We ran DFT-r2SCAN on AsO$_{4}$TlZn (space group P2$_{1}$) and found that its electron density of states mass is 1.5 m_e, its effective density of conduction states at 300 K is 4.4e+19 per cm³, its distance to the next conduction band is 0.14 eV, its hole mass is 4.3 m_e, its hole density of states mass is 8.3 m_e and its effective density of valence states at 300 K is 6e+20 per cm³.
We ran r²SCAN+rVV10 on MnONH (space group R3m) and found that its electron density of states mass is 5.5 m_e, its effective density of conduction states at 300 K is 3.3e+20 per cm³, its distance to the next conduction band of its spin is 0.75 eV, its hole mass is 5.7 m_e, its hole density of states mass is 19 m_e and its effective density of valence states at 300 K is 2e+21 per cm³.